zinc-blende SiGe [F-43m], vacancy of Si next to interstitial O, an ordered alloy by hybrid DFT (HSE06) (remark: v_Si–O_i(0) can rearrange into a lower defect; v_Si–O_i(-1) can rearrange into a lower defect) → transition level above valence band (0/-1) 0.51 eV, transition level below conduction band (0/-1) 0.59 eV
CsK2TaO4 [I-42m] by DFT (r2SCAN) → mean Bader basin volume (Cs) 36.6 Å³, mean Bader basin volume (K) 20.8 Å³, mean Bader basin volume (Ta) 12.6 Å³, mean Bader basin volume (O) 20.4 Å³
ZrCo2Si2 [I4/mmm] by DFT (r2SCAN) → reflectance (450 nm) 42 %, reflectance (550 nm) 45 %, reflectance (633 nm) 48 %, reflectance (650 nm) 49 %
CaZr2S4 [Cmcm] by DFT (r2SCAN) → volume 20.8 Å³/atom
VFe2Pd [P4/mmm] by DFT (r2SCAN) → formation energy -0.12 eV/atom
KAuH2F8 [C2/m] by DFT (r2SCAN) → hole mass (along a) 2.5 m_e, hole mass (along b) 3.3 m_e
Hg5STe4 [Imm2], +1% biaxial strain in the (010) plane by DFT (r2SCAN) → calculated band gap 0.00 eV
Ga3N2As [P63mc] by DFT (r2SCAN) → lowest optical phonon at the zone centre (negative if imaginary) 43.11 cm⁻¹
Rb2SeCl4 [I4/mmm] by r2SCAN+rVV10 → mean Bader basin volume (Rb) 27.2 Å³, mean Bader basin volume (Se) 27.2 Å³, mean Bader basin volume (Cl) 32.4 Å³
SrPTe3 [P21/c], C_{P} defect by r2SCAN+rVV10 with HSE06 band edges → zero phonon line (electron capture at charge 0) 1.32 eV, relaxation energy (electron capture at charge 0) 0.18 eV, mean phonon energy (electron capture at charge 0) 18 meV, lower bound on the Huang Rhys factor (electron capture at charge 0) 10.2, classical barrier to nonradiative capture (electron capture at charge 0) 1.74 eV, emission peak if radiative (electron capture at charge 0) 1.13 eV
CaSn2S3 [P-3m1] by hybrid DFT (HSE06) → volume 24.4 Å³/atom
ScZrSn [P4/nmm] by DFT (r2SCAN) → electrons per atom (filled shells, Sn 5p) 3.4, band centre from the Fermi level (filled shells, Sn 5p) -2.31 eV
Fe2Pt2NiAuCu2 [P-4m2], superlattice with a 1 + 1 repeat by DFT (r2SCAN) → density of states within about 0.4 eV of the Fermi level 0.413 states/eV per atom, spin polarisation near the Fermi level -42.69 %, largest spin moment on one atom 3.322 μB
Ba2ThS4 [Pbam] by r2SCAN+rVV10 → electron density of states mass 0.74 m_e, effective density of conduction states at 300 K 1.6e+19 per cm³, distance to the next conduction band 0.30 eV, hole mass 2.3 m_e, hole density of states mass 3.0 m_e, effective density of valence states at 300 K 1.3e+20 per cm³
Li2CaZrS4 [P2/m] by DFT (r2SCAN) → energy above hull 50 meV/atom, cohesive energy 4.71 eV/atom, density 2.92 g/cm³
TlHoSe2 [R-3m] by r2SCAN + spin-orbit coupling → undoped Seebeck coefficient (900 K) 377 μV/K
Pm-3m PaIr3(100) on Pnma FeB(210) by r2SCAN+rVV10 → work of separation 4.84 J/m², shortest distance across 2.04 Å, contact potential 0.05 eV
amorphous Nb2O5, C on O's site, mean over sites by hybrid DFT (HSE06) (remark: this method missed its lab check; a learned potential made the glass) → vertical level above valence band (charge -2 to -1) 1.60 eV, vertical level below conduction band (charge -2 to -1) 2.71 eV
Zr4NiIr [I422] by DFT (r2SCAN) → shear modulus 26.0 GPa, Young's modulus 73.2 GPa, Poisson ratio 0.41, density 8.86 g/cm³, hydrostatic bulk modulus 131 GPa, universal anisotropy index 1.0
P3121 GeO2(10-11) on I41/a ZrGeO4(001) by r2SCAN+rVV10 with HSE06 band edges → valence offset (film less substrate) 0.164 eV
LiHfGe2 [P4/nmm] by DFT (r2SCAN) → bulk modulus 87 GPa
AcH3F6 [R3m] by r2SCAN shifted to the HSE06 gap → refractive index at 589 nm (across c) 1.40, refractive index at 589 nm (along c) 1.39
Ni3Si0.5Sn0.5 [Pm-3m], disordered solid solution by DFT (r2SCAN) → volume 11.5 Å³/atom
orthorhombic lanthanum gallate [Pnma], electron transport by r2SCAN + spin-orbit coupling → highest power factor over relaxation time (300 K) 2.9 ×10¹⁰ W/(m K² s), highest power factor over relaxation time (600 K) 7.9 ×10¹⁰ W/(m K² s), highest power factor over relaxation time (900 K) 13 ×10¹⁰ W/(m K² s)